DFT results

[r²SCAN+rVV10] Br5RbTc [C2/c]: formation energy from the elements = -0.92 eV per atom
[HSE06] Cd2GaLiTe4 [I-42m], pressurized to 6 GPa: average volume per atom = 28.6 Å³/atom
[r2SCAN] NiY4Zn3 [P4/mmm]: optical reflectivity R at 450 nm = 45 %, optical reflectivity R at 550 nm = 44 %, optical reflectivity R at 633 nm = 47 %, optical reflectivity R at 650 nm = 48 %
[r²SCAN with spin–orbit coupling] UO2(SeO3) [P21/m], electrons (remark: The electrons are so heavy that they may hop rather than move in bands, which the calculation assumes): absolute Seebeck coefficient S(T = 300 K) at doping level N = 1e+18 cm⁻³ = -817 μV K⁻¹, absolute Seebeck coefficient S(T = 300 K) at doping level N = 1e+19 cm⁻³ = -618 μV K⁻¹, absolute Seebeck coefficient S(T = 300 K) at doping level N = 1e+20 cm⁻³ = -420 μV K⁻¹, absolute Seebeck coefficient S(T = 300 K) at doping level N = 1e+21 cm⁻³ = -220 μV K⁻¹
[r2SCAN] Sc3Se4 (100) surface [C2/m], top layer half a layer of Sc, then 2 Se: work function = 2.37 eV
[r2SCAN] AsAuCa (10-11) surface [P63/mmc], top layer half a layer of Ca, then Au: E_surf = 0.70 J/m²
[r²SCAN+U+rVV10] I8Li2Mn3 [R-3m]: electron eff. mass (ab plane) = 1.3 m_e
[r²SCAN+rVV10] Pb2SiSe4 [P21/c]: total magnetic moment per atom = 0.00 μB/atom
[r2SCAN] N2NbTi4 [R-3m]: absorption cross section per particle volume (C_abs/V) for a small sphere immersed in water, 400 to 700 nm = 14 μm²/μm³, absorption cross section per particle volume (C_abs/V) for a small sphere immersed in water, 700 to 1350 nm = 5.4 μm²/μm³
[HSE06] In3Zr [I4/mmm], (001) plane strained biaxially by +2.4%: theoretical energy gap = 0.00 eV
[r²SCAN+rVV10] F2NbSe [P-1]: formation energy from the elements = -2.38 eV per atom
[LDA] HPTh (10-11) surface [P63/mmc]: E_surf = 1.61 J/m²
[r2SCAN] BaLu2O4 [Pnma], neutral Ba vacancy (V_Ba), barium chemical potential at its upper limit: E_form = 7.31 eV
[r2SCAN] CNb2S MAX phase: superconducting gap parameter Δ = 1.9 meV, relative width of the superconducting gap distribution = 25 %, London length λL = 55 nm, coherence length = 31 nm, phonon-enhanced Sommerfeld coefficient = 8.3 mJ/(K² mol of formula units), N_↑(EF) + N_↓(EF) = 0.46 per eV per atom
[r²SCAN+rVV10] Cd2CuInS4 [I-4]: formation energy from the elements = -0.70 eV per atom
[r2SCAN] Co3LuP2 [Pmmn]: μ_0M_s = 0.17 T, DOS spin polarization at EF = 8 %